Calculated properties

Task: estimate the PET-OMat-S (machine-learned potential) result for TlScTe2 (R3m).
Answer: volume of the conventional unit cell (hexagonal axes, 12 atoms) 388.2 Å³

Q: What does GGA-PBEsol give for CePtSi (I4_1md)?
A: The volume of the conventional unit cell is 242.2 Å³ and the number of atoms in the cell is 12.

Q: What does PET-OMAD-S (machine-learned potential) give for Ta5NbN6 (I4/mmm)?
A: The volume of the conventional unit cell (24 atoms) is 298.2 Å³ and the volume per atom is 12.42 Å³.

Q: What does DFT-LDA give for CsLaS2 (R-3m)?
A: The volume of the conventional unit cell (hexagonal axes) is 365.8 Å³ and the number of formula units Z is 3.

Q: What does r²SCAN+rVV10 give for ZnIn2SnSb4 (Pc)?
A: The volume of the conventional unit cell is 525.0 Å³ and the number of formula units Z is 2.

Task: estimate the r²SCAN result for Ba2Ta2O7 (Cmcm).
Answer: volume of the conventional unit cell (44 atoms) 650.8 Å³

Task: estimate the MS2 result for cristobalite-type boron arsenate.
Answer: volume of the conventional unit cell (Z = 2) 137.3 Å³

Task: estimate the PBE+U result for AuFeV2O8 (P2_1/m).
Answer: volume of the conventional unit cell 293.3 Å³ and number of atoms in the cell 24

Q: What does r²SCAN give for Y2RuIr3Ge4 (P-4m2)?
A: The volume of the conventional unit cell (10 atoms) is 177.4 Å³.

Task: estimate the r²SCAN+D3(BJ) result for AgGaP2Se5S (P1).
Answer: volume of the conventional unit cell (Z = 1) 231.1 Å³ and volume per atom 23.11 Å³

Q: What does PET-OMat-S (machine-learned potential) give for Ru2B3 (P63/mmc)?
A: The volume of the conventional unit cell (Z = 2) is 94.55 Å³ and the volume per atom is 9.455 Å³.

Q: What does PET-OMat-S (machine-learned potential) give for Sc2Rh3Sn2 (Cm)?
A: The volume of the conventional unit cell (Z = 2) is 260.3 Å³.

Q: What does GGA-PBE give for Sc3Ga2N5 (C2/m)?
A: The volume of the conventional unit cell is 218.0 Å³ and the number of formula units Z is 2.

Task: estimate the vdW-DF-cx result for Ca3MgF8 (Pm-3m).
Answer: volume of the conventional unit cell 153.5 Å³ and number of formula units Z 1

Task: estimate the r²SCAN+rVV10 result for Cs2Er2NpS6 (C2/m).
Answer: volume of the conventional unit cell (Z = 2) 670.3 Å³

Task: estimate the r²SCAN result for Zn2SeS (P-4m2).
Answer: volume of the conventional unit cell (4 atoms) 84.44 Å³

Task: estimate the r²SCAN+U+rVV10 result for KNiIrBr6 (P312).
Answer: volume of the conventional unit cell (Z = 1) 264.6 Å³ and volume per atom 29.40 Å³

Q: What does r²SCAN+rVV10 give for IrTeCl (C2/m)?
A: The volume of the conventional unit cell is 283.6 Å³ and the number of formula units Z is 4.

Q: What does GGA-PBEsol give for CoPdSi4 (I4_1/amd)?
A: The volume of the conventional unit cell is 335.8 Å³ and the number of atoms in the cell is 24.

Q: What does r²SCAN give for Ca3NpSi4 (Pmm2)?
A: The volume of the conventional unit cell (Z = 1) is 187.1 Å³ and the volume per atom is 23.39 Å³.

Q: What does MACE-MPA-0 (machine-learned potential) give for MgCdS2 (R3m)?
A: The volume of the conventional unit cell (hexagonal axes) is 296.4 Å³, the number of formula units Z is 3 and the volume per atom is 24.70 Å³.

Task: estimate the r²SCAN result for KTi2OTe2 (P4/mmm).
Answer: volume of the conventional unit cell (Z = 1) 143.0 Å³ and volume per atom 23.84 Å³

Task: estimate the PET-OMat (a learned potential that was trained on PBE), at its own relaxed structure and not DFT's result for ε-Cu3Sn (Cmcm).
Answer: volume of the conventional unit cell (Z = 20) 1158 Å³

Q: What does r²SCAN+D3(BJ)+SOC give for RaGa2Br6 (R3)?
A: The volume of the conventional unit cell (hexagonal axes) is 996.9 Å³, the number of formula units Z is 3 and the volume per atom is 36.92 Å³.

Task: estimate the HSE result for Cd3HgS2Te2 (R3m).
Answer: volume of the conventional unit cell (hexagonal axes) 725.9 Å³, number of formula units Z 3 and volume per atom 30.25 Å³

Task: estimate the MACE-MPA-0 (machine-learned potential) result for barium aluminum tantalate (Fm-3m).
Answer: volume of the conventional unit cell 521.3 Å³ and number of atoms in the cell 40

Task: estimate the GGA-PBEsol result for B1 titanium carbide.
Answer: volume of the conventional unit cell (Z = 4) 79.21 Å³

Q: What does PET-OMAD-S+D3(BJ) (machine-learned potential) give for antimony selenide (Pnma)?
A: The volume of the conventional unit cell (20 atoms) is 491.5 Å³.

Task: estimate the GGA-PBE result for Zr2TaC2H2 (R-3m).
Answer: volume of the conventional unit cell (hexagonal axes) 226.2 Å³, number of formula units Z 3 and volume per atom 10.77 Å³

Q: What does HSE give for Y3CuSiSe7 (P6_3)?
A: The volume of the conventional unit cell is 551.0 Å³ and the number of atoms in the cell is 24.

Task: estimate the r²SCAN+rVV10 result for Rb2Ac2ZrS6 (C2/m).
Answer: volume of the conventional unit cell 706.9 Å³ and number of atoms in the cell 22

Task: estimate the GGA-PBEsol result for AgCu2VSe4 (P-42m).
Answer: volume of the conventional unit cell (Z = 1) 183.6 Å³